Calculated properties

PBEsol predicts that VPtNi in Imm2, orthorhombic has a volume of the conventional unit cell (Z = 2) of 75.90 Å³. PBEsol predicts that Li₂CuSi₂ in I4₁/amd, tetragonal has a volume of the conventional unit cell of 271.0 Å³, a number of atoms in the cell of 20 and a volume per atom of 13.55 Å³. r²SCAN+rVV10 predicts that Tc4C in P-3m1 has a volume of the conventional unit cell (Z = 1) of 62.65 Å³ and a volume per atom of 12.53 Å³. PBEsol predicts that elemental iron in Fm3̄m, cubic (remark: doubtful) has a volume of the conventional unit cell (4 atoms) of 39.39 Å³. PBEsol predicts that ZrTe2 in P-3m1 has a volume of the conventional unit cell of 85.47 Å³, a number of formula units Z of 1 and a volume per atom of 28.49 Å³. SevenNet-0 (machine-learned potential) predicts that KLaZr2O6 in Pmm2 has a volume of the conventional unit cell of 147.9 Å³ and a number of atoms in the cell of 10. r²SCAN predicts that Al2SnSi2O8 in P-3 has a volume of the conventional unit cell of 176.8 Å³, a number of formula units Z of 1 and a volume per atom of 13.60 Å³. r²SCAN+SOC predicts that CsCu3SSe in P3m1 has a volume of the conventional unit cell (Z = 1) of 170.8 Å³.